Calculated properties

crystal  space group  case  functional  isomer shift against Ru metal (Ru) [mm/s]  quadrupole coupling (Ru) [mm/s]  field gradient Vzz (Ru) [×10²¹ V/m²]  field gradient's asymmetry (Ru)
Ru2Sm  No. 227  99Ru Mössbauer spectrum  DFT (r2SCAN)  0.14  -0.23  -2.92  0.00
Y8RuAl3  P63mc  99Ru Mössbauer spectrum  DFT (r2SCAN)  0.14  0.11  1.45  0.00
La5RuIr2  Cm  99Ru Mössbauer spectrum  DFT (r2SCAN)  0.07  0.19  2.39  0.64
Sn3RhRu2Mg3  No. 189  99Ru Mössbauer spectrum  DFT (r2SCAN)  -0.64  0.41  5.29  0.00